At the BEEF-vdW level, Mg2Ag3Ga [P2/m] shows a total spin moment of 0.00 μB per formula unit. At the LDA level, monoclinic NiPS₄ [C2/m, monoclinic] shows a magnetic moment per formula unit of 0.00 μB. At the PBE+U level, trigonal AgMn₆Na₂O₁₂ [P-3, trigonal] (remark: another spin order may be lower) shows a magnetic moment of 21.0 μB/formula unit. According to r2SCAN+rVV10, monoclinic PtMo₂VS₈ [P2/m, monoclinic] (remark: another spin order may be lower) has a net moment per formula unit of 1.14 μB. According to r2SCAN+rVV10, cubic InTlS₂ [Fd-3m, cubic] has a net magnetic moment per f.u. of 0.00 μB. According to r²SCAN, rhombohedral BeCo₃Hf₂ [R-3m, rhombohedral] (remark: the magnetic order is undecided) has a net magnetic moment of 2.7 μB/formula unit. At the PBE+U level, Cs2CuNiF6 [P4/mmm] shows a total spin moment per formula unit of 0.00 μB. At the r²SCAN level, tetragonal IrOs₃Hf₄ [I4/mmm, tetragonal] shows a net moment per formula unit of 0.00 μB.